DFT results

BaSrMn2Sn2Sb2 (space group Amm2)
functional: LDA
remark: doubtful: it includes the strain energy of another functional's geometry
enthalpy of mixing ΔH_mix from the Cmcm end members BaMnSnSb and SrMnSnSb: 4.878 meV/atom